crystal	functional	remark	ΔE$_{form}$ [eV atom⁻¹]
amorphous La61Si39 oxynitride with 27% N	DFT (r2SCAN)	a learned potential made the glass	-2.856
glassy Ge$_{5}$Si$_{18}$Se$_{67}$S$_{10}$ (at.%)	r²SCAN+D3	a learned potential made the glass	-0.254